Task: estimate the hybrid DFT (HSE06) result for S on F's site in BaGa(BO3)F2 [P63/m] (remark: further charges may be stable).
Answer: transition level above valence band (+3/+1) 1.57 eV, transition level below conduction band (+3/+1) 5.64 eV, transition level above valence band (+1/0) 2.46 eV, transition level below conduction band (+1/0) 4.76 eV, transition level above valence band (0/-1) 3.02 eV and transition level below conduction band (0/-1) 4.19 eV

Q: What does AM05 give for substitutional manganese on the tungsten site in scheelite CaWO4 (12.5% Mn doping)?
A: The net spin moment of the cell is 1 μB and the largest spin moment on one atom is 0.767 μB.

Q: What does DFT (r2SCAN) give for Rh7PtGa4 [P-1, no. 2]?
A: The plasma frequency is 3.61 eV, the rms Fermi velocity is 3.13 ×10⁵ m/s, the resistivity times mean free path is 13.0 ×10⁻¹⁶ Ω m², the lowest plasma frequency is 2.88 eV, the highest plasma frequency is 4.09 eV and the resistivity times mean free path along best axis is 10.9 ×10⁻¹⁶ Ω m².

Task: estimate the DFT (r2SCAN) result for MnCo2Sn3 [Cmmm, no. 65].
Answer: formation energy -0.01 eV per atom